First-principles data

We ran r2SCAN meta-GGA on MgGeS3O12 in R3c, #161 and found that its maximum e31,f of a clamped film is 0.25 C/m2 and its largest energy harvesting figure of merit e31,f²/ε is 1.1 GPa.